Task: estimate the r2SCAN+rVV10 result for γ-In<sub>2</sub>Se<sub>3</sub>.
Answer: volume of the unit cell 866.1 Å³ and number of formula units Z 6

Task: estimate the B3PW91 result for MnTiF<sub>6</sub> in R-3.
Answer: cell volume (hexagonal axes) 380.9 Å³ and number of atoms in the cell 24

Q: What does PET-OMAD-S (machine-learned potential) give for Sr<sub>2</sub>ScWS<sub>3</sub>O<sub>3</sub> in Cm?
A: The unit cell volume (Z = 2) is 349.2 Å³ and the volume per atom is 17.46 Å³.

Q: What does r2SCAN give for NaAlSn<sub>2</sub>O<sub>6</sub> in R3?
A: The unit cell volume (hexagonal axes) is 334.8 Å³ and the number of atoms in the cell is 30.

Task: estimate the LDA result for Li in Fm-3m.
Answer: volume of the unit cell 74.69 Å³ and number of atoms in the cell 4

Task: estimate the r2SCAN+D3(BJ) result for P in P-3m1.
Answer: unit cell volume (2 atoms) 42.35 Å³ and volume per atom 21.18 Å³

Task: estimate the r2SCAN result for Fe<sub>4</sub>Ga<sub>4</sub>SiGe in C2/m (remark: not the ground state).
Answer: unit cell volume 286.5 Å³ and number of formula units Z 2

Q: What does PBEsol give for Cd2ScGe in P4/mmm?
A: The cell volume (Z = 1) is 77.27 Å³.

Task: estimate the PBEsol result for MgCd<sub>2</sub>SSe<sub>2</sub> in Imm2.
Answer: conventional cell volume (12 atoms) 314.2 Å³

Q: What does PET-MAD-S 1.6 (machine-learned potential) give for K3As in Fm-3m?
A: The unit cell volume is 523.0 Å³ and the number of formula units Z is 4.

Q: What does r2SCAN+rVV10 give for LiEuPSe<sub>4</sub> in Ama2?
A: The unit-cell volume is 703.9 Å³, the number of atoms in the cell is 28 and the volume per atom is 25.14 Å³.

Task: estimate the r2SCAN+rVV10 result for LaNbO4 in I41/a.
Answer: unit cell volume (24 atoms) 335.5 Å³

Task: estimate the PBEsol result for Ta<sub>3</sub>Nb<sub>8</sub> in C2/m.
Answer: volume of the conventional unit cell (Z = 2) 386.0 Å³

Task: estimate the r2SCAN result for CdZn<sub>3</sub>S<sub>4</sub> in P3m1.
Answer: volume of the unit cell 167.4 Å³, number of atoms in the cell 8 and volume per atom 20.93 Å³

Task: estimate the r2SCAN+rVV10 result for Ni3PtTe8 in C2/m.
Answer: unit-cell volume (Z = 2) 558.2 Å³ and volume per atom 23.26 Å³

Task: estimate the r2SCAN+rVV10 result for Rb<sub>3</sub>KCu<sub>2</sub>Sb<sub>2</sub> in Pm.
Answer: unit cell volume 274.4 Å³ and number of formula units Z 1

Task: estimate the r2SCAN result for ScPt<sub>2</sub>Al in P6<sub>3</sub>/mmc.
Answer: cell volume V 135.8 Å³, number of formula units Z 2 and volume per atom 16.97 Å³

Task: estimate the PBEsol result for Ni3PdCd8 in Pm-3m.
Answer: unit-cell volume (Z = 1) 230.4 Å³ and volume per atom 19.20 Å³

Q: What does r2SCAN+rVV10 give for Cu<sub>21</sub>Si<sub>2</sub>Ge in Immm?
A: The cell volume (48 atoms) is 551.6 Å³.

Q: What does SevenNet-0 (machine-learned potential) give for MgZnGe<sub>4</sub>O<sub>10</sub> in Amm2?
A: The cell volume V is 354.7 Å³, the number of atoms in the cell is 32 and the volume per atom is 11.08 Å³.

Task: estimate the r2SCAN+rVV10 result for CaBi in P6<sub>3</sub>/mmc.
Answer: cell volume V (Z = 2) 136.8 Å³

Task: estimate the PBE result for cubic Laves phase GdIr<sub>2</sub>.
Answer: cell volume 440.9 Å³ and number of atoms in the cell 24

Q: What does r2SCAN give for Sc<sub>2</sub>Mg<sub>3</sub>Sn<sub>3</sub> in P6<sub>3</sub>/mcm?
A: The volume of the conventional unit cell is 385.4 Å³, the number of formula units Z is 2 and the volume per atom is 24.09 Å³.

Task: estimate the r2SCAN result for TaW7 in C2/m.
Answer: cell volume V 257.8 Å³, number of formula units Z 2 and volume per atom 16.12 Å³

Task: estimate the r2SCAN result for La<sub>3</sub>Rh<sub>2</sub>CuIn<sub>3</sub> in P-62m.
Answer: unit cell volume 208.3 Å³, number of atoms in the cell 9 and volume per atom 23.14 Å³

Task: estimate the PBE result for Zr<sub>2</sub>CN in C2/m.
Answer: conventional cell volume 202.2 Å³ and number of formula units Z 4

Task: estimate the PBEsol result for NbAu in P4/mmm.
Answer: unit-cell volume 34.04 Å³ and number of formula units Z 1

Task: estimate the HSE06 result for HfMnCu<sub>3</sub>Zn in R3m (remark: not the ground state).
Answer: unit cell volume (hexagonal axes, 18 atoms) 266.9 Å³ and volume per atom 14.83 Å³

Task: estimate the SevenNet-l3i5 (machine-learned potential) result for TiCr<sub>2</sub>NbO<sub>8</sub> in C222.
Answer: unit cell volume 287.4 Å³, number of formula units Z 2 and volume per atom 11.98 Å³

Q: What does PBEsol give for Mg<sub>5</sub>ZnTe<sub>6</sub> in P-31m?
A: The unit cell volume (12 atoms) is 303.7 Å³.

Task: estimate the r2SCAN+rVV10 result for Ge<sub>2</sub>TaSe<sub>4</sub> in P-3m1.
Answer: unit cell volume 1445 Å³ and number of atoms in the cell 63

Task: estimate the MACE-MPA-0 (machine-learned potential) result for TiAgAl<sub>3</sub> in P3m1.
Answer: conventional cell volume 91.18 Å³, number of formula units Z 1 and volume per atom 18.24 Å³